Computed values

InAtBr (Cm) by r²SCAN+rVV10 shifted to the HSE06 gap => refractive index at 589 nm (at 25° from c) 2.21, refractive index at 589 nm (at 14° from a) 2.44, refractive index at 589 nm (along b) 2.68
Al₂BiLaO₆ (Imm2) by r²SCAN shifted to the HSE06 gap + SOC => refractive index at 589 nm (along a) 2.27, refractive index at 589 nm (along b) 2.27, refractive index at 589 nm (along c) 2.22
UK₃Cl₇ (Cm) by r²SCAN+U shifted to the HSE06 gap => refractive index at 589 nm (along a) 1.65, refractive index at 589 nm (perpendicular to the ab plane) 1.68, refractive index at 589 nm (along b) 1.68
HgRbI (P4/nmm) by r²SCAN+rVV10 shifted to the HSE06 gap => refractive index at 589 nm (across c) 2.38, refractive index at 589 nm (along c) 2.25
GeAs₂ (Pbam) by r²SCAN+rVV10 shifted to the HSE06 gap => refractive index at 589 nm (along a) 4.01, refractive index at 589 nm (along b) 4.22, refractive index at 589 nm (along c) 4.43
PdK₃Cl₅ (P4/mbm) by r²SCAN+rVV10 shifted to the HSE06 gap => refractive index at 589 nm (across c) 1.75, refractive index at 589 nm (along c) 1.85
ordered Mg₀.₅Zn₀.₅S (Pmc2₁) by r²SCAN shifted to the HSE06 gap => refractive index at 589 nm (along a) 2.19, refractive index at 589 nm (along b) 2.18, refractive index at 589 nm (along c) 2.19
C₂H₈NO₃P (P2₁2₁2₁) by r²SCAN+rVV10 shifted to the HSE06 gap => refractive index at 589 nm (along a) 1.58, refractive index at 589 nm (along b) 1.56, refractive index at 589 nm (along c) 1.58
NbTi₈AlCa₁₀Si₁₀O₅₀ (P1̄) by r²SCAN shifted to the HSE06 gap => refractive index at 589 nm (at 26° from a) 1.90, refractive index at 589 nm (at 21° from c) 1.92, refractive index at 589 nm (at 3° from b) 2.07
C13H8Cu2N3O4 (Cc) by r²SCAN+rVV10 shifted to the HSE06 gap => refractive index at 589 nm (at 3° from c) 1.77, refractive index at 589 nm (along b) 1.84, refractive index at 589 nm (nearly perpendicular to the bc plane) 1.86
C₁₀H₈CdN₂O₄S (P4̄2₁m) by r²SCAN+rVV10 shifted to the HSE06 gap => refractive index at 589 nm (across c) 1.70, refractive index at 589 nm (along c) 1.96
BiThLiS (P4/nmm) by r²SCAN shifted to the HSE06 gap => refractive index at 589 nm (across c) 4.70, refractive index at 589 nm (along c) 4.48
ThAg2P2 (P-3m1) by r²SCAN shifted to the HSE06 gap => refractive index at 589 nm (across c) 5.54, refractive index at 589 nm (along c) 5.91
MnCuRb₂Se₄ (Fddd) by r²SCAN+rVV10 shifted to the HSE06 gap => refractive index at 589 nm (along a) 2.80, refractive index at 589 nm (along b) 2.35, refractive index at 589 nm (along c) 1.99
C2H14F4O5SZr (P-1) by r²SCAN+rVV10 shifted to the HSE06 gap => refractive index at 589 nm (at 16° from c) 1.52, refractive index at 589 nm (nearly perpendicular to the bc plane) 1.56, refractive index at 589 nm (at 23° from b) 1.60
C₁₇H₉Cl₂NO₃Pb (P1̄) by r²SCAN+rVV10 shifted to the HSE06 gap => refractive index at 589 nm (at 26° from a) 1.77, refractive index at 589 nm (at 6° from c) 2.43, refractive index at 589 nm (at 19° from b) 2.89